Task: estimate the PBE result for CsAu2Bi2 (I4/mmm, no. 139).
Answer: volume of the conventional unit cell (Z = 2) 325.2 Å³

Task: estimate the PET-OMat-S (machine-learned potential) result for Ti2NbVO8 (Pmmm, no. 47).
Answer: conventional cell volume 134.0 Å³, number of formula units Z 1 and volume per atom 11.17 Å³

Task: estimate the LAK result for bcc Fe.
Answer: conventional cell volume 25.03 Å³ and number of atoms in the cell 2

Q: What does r2SCAN give for Sr2NdNi4 (R-3m, no. 166)?
A: The volume of the conventional unit cell (hexagonal axes, Z = 3) is 505.9 Å³.